Crystal, Symmetry, Functional, Result
LaSc2MgPd4, R-3m, r2SCAN, ωp 3.21 eV; root mean square (RMS) electron velocity on the Fermi surface 3.32 ×10⁵ m/s; interconnect figure of merit ρλ 18.1 ×10⁻¹⁶ Ω m²; minimum plasma frequency 2.51 eV; largest intraband plasma frequency 3.51 eV; resistivity–mean free path product along the best axis 15.5 ×10⁻¹⁶ Ω m²
CoPt6Zn5, Immm, r2SCAN, ωp 4.98 eV; root mean square (RMS) electron velocity on the Fermi surface 7.08 ×10⁵ m/s; interconnect figure of merit ρλ 14.9 ×10⁻¹⁶ Ω m²; minimum plasma frequency 4.13 eV; largest intraband plasma frequency 5.95 eV; resistivity–mean free path product along the best axis 11.0 ×10⁻¹⁶ Ω m²
Y2NiIr, Fm-3m, r2SCAN, ωp 5.43 eV; root mean square (RMS) electron velocity on the Fermi surface 6.37 ×10⁵ m/s; interconnect figure of merit ρλ 10.9 ×10⁻¹⁶ Ω m²
BaIn2Sn2, I4/mmm, r2SCAN, ωp 4.60 eV; root mean square (RMS) electron velocity on the Fermi surface 8.00 ×10⁵ m/s; interconnect figure of merit ρλ 20.1 ×10⁻¹⁶ Ω m²; minimum plasma frequency 4.50 eV; largest intraband plasma frequency 4.78 eV; resistivity–mean free path product along the best axis 17.2 ×10⁻¹⁶ Ω m²